Computed values

We ran PET-MAD-S 1.6 (machine-learned potential) on CaCuN (space group #194) and found that its lowest zone-center optical phonon frequency (negative if imaginary) is 120.0 1/cm.